- NaKSe (P4/nmm, no. 129): DFT (PBEsol) cell volume V 180.7 Å³, number of formula units Z 2
- HfMo2Si6 (C222, no. 21): PET-OMAD-S (machine-learned potential) unit cell volume 252.4 Å³, number of atoms in the cell 18
- CsBaF3 (R3c, no. 161): r2SCAN+SOC unit cell volume (hexagonal axes) 745.5 Å³, number of formula units Z 6
- 1T-SiTe2: r2SCAN+D4 unit cell volume (3 atoms) 84.30 Å³
- NaLiMg2I6 (Cm, no. 8): r2SCAN+D3(BJ) cell volume 727.7 Å³, number of formula units Z 2
- Ti5Pd5Pt2 (C2/m, no. 12): r2SCAN meta-GGA unit cell volume (24 atoms) 369.4 Å³, volume per atom 15.39 Å³
- SrFeGaP (P4/nmm, no. 129): r2SCAN meta-GGA unit-cell volume 168.5 Å³, number of formula units Z 2
- Fe6AlGe2 (P-62m, no. 189): HSE06 hybrid DFT (remark: doubtful: it relaxed to a cell whose proportions differ from the given one's by over 8%) volume of the conventional unit cell 118.9 Å³, number of formula units Z 1